Rb3ICl2 [P-3m1] | r2SCAN+rVV10 | mean Bader charge (Rb) 0.84 e | mean Bader charge (I) -0.81 e | mean Bader charge (Cl) -0.86 e
Cu2PdSiS4 [I-42m] | r²SCAN | mean Bader charge (Cu) 0.60 e | mean Bader charge (Pd) 0.33 e | mean Bader charge (Si) 2.63 e | mean Bader charge (S) -1.04 e